Within r2SCAN, Mg5Ir6Si (Immm) is found to have a zz component of the Si electric-field-gradient tensor in its principal axis system of 0.95 ×10²¹ V/m² and an asymmetry parameter of the electric field gradient at Si of 0.67.

Iridium incorporated on the rhodium sublattice in Mg$_2$RhAl$_3$ (R$\bar{3}$m, No. 166) (12.5% Ir-doped) was studied in HISS, where its density of states within about 0.4 eV of the Fermi energy equals 0.271 states/eV per atom.

VW$_3$ (Immm, No. 71) was studied in MS-B86bl (remark: doubtful: it includes the strain energy of another functional's geometry), where its formation energy per atom equals -0.1 eV/atom.

Within r2SCAN+rVV10, BaCdSbF(102) surface (P4/nmm, No. 129) (terminated by CdF over Sb) is found to have a shift of the outer F atoms toward the vacuum, relative to the slab midplane of -0.15 Å and a shift of the outer Cd atoms toward the vacuum, relative to the slab midplane of -0.26 Å.

KGa(SO$_4$)$_2$ (C2/m, No. 12) was studied in r2SCAN, where its mean K on-site force constant equals 33 N/m, its mean Ga on-site force constant equals 276 N/m, its mean S on-site force constant equals 1259 N/m and its mean O on-site force constant equals 381 N/m.

TlHgInI$_2$ (P2$_1$/m, No. 11) was studied in r2SCAN+rVV10, where its mean Bader atomic volume of thallium equals 29.0 Å³, its mean Bader atomic volume of mercury equals 32.0 Å³, its mean Bader atomic volume of indium equals 27.7 Å³ and its mean Bader atomic volume of iodine equals 43.7 Å³.

A neutral vacant cadmium site in Rb$_4$CdCl$_6$ (R$\bar{3}$c, No. 167) (under cadmium-rich conditions) was studied in r2SCAN+rVV10 (remark: ends as Cl on Cd's site beside a vacancy of Cl), where its formation enthalpy equals 5.6 eV.

Cs2RbMo3F12 (R-3m) was studied in r2SCAN+U, where its energy above the convex hull equals 8 meV/atom and its crystallographic density D$_x$ equals 4.22 g/cc.

Within PBEsol, W$_2$MoCo$_3$ (Pmm2, No. 25) (pressure: 6 GPa) is found to have a volume per atom of 13 A^3/atom.

SrMgNi$_4$ (F$\bar{4}$3m, No. 216) was studied in r2SCAN, where its calculated band-gap energy equals 0.0 eV.

Cs$_3$TlBr$_4$ (P2/c, No. 13) was studied in r2SCAN+rVV10, where its volume per atom equals 44 A^3/atom.

Within r2SCAN with HSE06 band edges, manganese incorporated on the tin sublattice in Cu$_2$ZnSnSeS$_3$ (P1, No. 1) (optimal growth conditions for forming the defect) (remark: further charges may be stable) is found to have a ΔE$_f$(q = -2) with the Fermi energy at the VBM of 2.39 eV and a ΔE$_f$(q = -3) with the Fermi energy at the VBM of 4.47 eV.

TiNb$_3$W$_2$Al$_2$ (I4mm, No. 107) was studied in rMS-RPBEl, where its calculated band-gap energy equals 0.0 eV.

Sn$_4$Os$_3$O$_{14}$ (Pmn2$_1$, No. 31) was studied in r2SCAN, where its volume per atom equals 11 A^3/atom.

Within HSE06, a neutral vacant gallium site (site 1 of 6) in InGa$_6$P$_5$As$_2$ (R3m, No. 160) (42-site supercell) (remark: doubtful: the moment doesn't fit the electron count, so bands are partly filled on this k-mesh) is found to have a calculated largest eigenvalue gap in the neighborhood of the Fermi level of 0.453 eV, a calculated energy of the lowest unoccupied state relative to the highest occupied state of 0.000 eV, a total magnetization of the cell of 2.5 μ_B and a max. atomic spin moment m$_s$ of 0.378 μ_B.

SrMgPdGe$_2$ (I$\bar{4}$m2, No. 119) was studied in r2SCAN, where its Fermi-level density of states equals 0.30 per eV per atom.